Simulation summary

r2SCAN gives the Mössbauer signal from 121Sb nuclei in NiSb2V (Pnma) an average Mössbauer isomer shift (IS) referenced to InSb of 0.38 mm/s.
r2SCAN predicts that Ag2Au4Cu3 (C2/m) has a real relative permittivity (n² − k²) at 633 nm of -11 and an ε_2 at 633 nm of 5.3.
r2SCAN predicts that Be6Al6C3Se5S4 (P1) has a ρ_calc of 3.35 g/cc, a formation energy with respect to competing phases of 43 meV atom⁻¹ and an E_coh of 4.63 eV atom⁻¹.
r2SCAN gives Al6LaPd (P4/mmm) a shear elastic modulus of 52.8 GPa, a Young's modulus of elasticity of 133 GPa, a Poisson ratio of 0.26, a ρ_calc of 4.33 g/cc, a bulk modulus of 90.2 GPa and an elastic anisotropy index Aᵁ of 0.18.
r2SCAN+rVV10 predicts that an AsBi2Te(10-14) slab (R-3m) (terminated by Bi over AsTe) has a Δz of surface Bi (positive away from the slab center) of -0.29 angstrom.
r2SCAN predicts that a neutral Pt vacancy in PtSe (P42/mmc) (platinum chemical potential at its upper limit) has a ΔE_f without atomic relaxation of 1.82 eV and a net magnetic moment change Δμ of 0.0 μB.
r2SCAN+rVV10 gives AmIBr (Pnma) an electron effective mass along the b axis of 0.46 m_0, a conduction-band effective mass along a of 0.48 m_0 and an effective mass of electrons along the crystallographic c axis of 0.53 m_0.
r2SCAN+rVV10 predicts that Cs2CuMnSe4 (Fddd) has a Fermi-level DOS projected onto Cu 3d orbitals (per eV per Cu atom) of 0.058, a Fermi-level DOS projected onto Mn 3d orbitals (per eV per Mn atom) of 0.14 and a Fermi-level DOS projected onto Se 4p orbitals (per eV per Se atom) of 0.091.
r2SCAN predicts that AgAu9Mg2 (P4/mmm) has an interband part of Im ε(ω) at a photon energy of 0.5 eV of 78, an interband part of Im ε(ω) at a photon energy of 0.75 eV of 31, an interband part of Im ε(ω) at a photon energy of 1 eV of 13, an interband part of Im ε(ω) at a photon energy of 1.25 eV of 7.6, an interband part of Im ε(ω) at a photon energy of 1.5 eV of 5.0 and an interband part of Im ε(ω) at a photon energy of 2 eV of 3.9.
r2SCAN+rVV10 gives rhombohedral RbLaSe2 (10-14) deposited on tetragonal tin(IV) fluoride (001) a work of separation per unit area of 0.38 J m⁻², a shortest interfacial contact distance of 2.62 angstrom and an interface dipole (ID) of -2.10 eV.
r2SCAN gives Ir3Ni (P4/mmm) a local magnetic moment on Ni of 0.33 μB.
PBEsol gives NbTiCN (P-6m2) a lowest zone-centre optic mode frequency (negative when imaginary) of 119.7 cm-1, a basal-plane resistivity due to electron-phonon scattering at 300 K of 30.80 uOhm cm, a ρ_ph(300 K) along c of 63.34 uOhm cm, a λ of 0.486 and an electron mean free path λ (300 K) of 3.979 nm.
HSE06 + SOC gives Ba8Bi4F2O (I4/mmm) an a-axis Seebeck coefficient α_a (undoped, T = 300 K) of 334 uV/K, an a-axis Seebeck coefficient α_a (undoped, T = 600 K) of 156 uV/K and an a-axis Seebeck coefficient α_a (undoped, T = 900 K) of 87 uV/K.
r2SCAN gives HfNi9Zn2 (P4/mmm) a net μ_spin (SOC) of 2.97 μB per formula unit.
HSE06 + SOC predicts that positive charge carriers (holes) in CrLa2O6 (C2/c) has a Seebeck coefficient S at T = 300 K and doping concentration 1e+18 cm⁻³ of 773 uV/K, a Seebeck coefficient S at T = 300 K and doping concentration 1e+19 cm⁻³ of 575 uV/K, a Seebeck coefficient S at T = 300 K and doping concentration 1e+20 cm⁻³ of 377 uV/K and a Seebeck coefficient S at T = 300 K and doping concentration 1e+21 cm⁻³ of 184 uV/K.
r2SCAN predicts that Mg5Pt (Pmma) has a formation energy from the elements of -0.34 eV atom⁻¹.